Computed values

H6Li3Mn in R-3 | r²SCAN | net magnetic moment per f.u. 0.00 μ_B
AuNa2Sb in Cmcm | r²SCAN+rVV10 | net magnetic moment per f.u. 0.00 μ_B
Ba2CaP2 in Ibam | r²SCAN | net magnetic moment per f.u. 0.00 μ_B
TNSe in Cmcm | r²SCAN+rVV10 | net magnetic moment per f.u. 0.00 μ_B
C3GaTa2Ti2 in P63/mmc | r²SCAN | net magnetic moment per f.u. 0.00 μ_B
Os2Tb in P63/mmc | r²SCAN (remark: 4f moments left out) | net magnetic moment per f.u. 0.00 μ_B
YNi2Zn3 in P6/mmm | PBEsol | net magnetic moment per f.u. 0.00 μ_B
BNTi2 in P21/m | r²SCAN | net magnetic moment per f.u. 0.00 μ_B